First-principles data

* ScZr4Ru in C2/m: DFT-r2SCAN real part of the dielectric function at 633 nm 0.54, imaginary dielectric function ε$_{2}$(633 nm) 27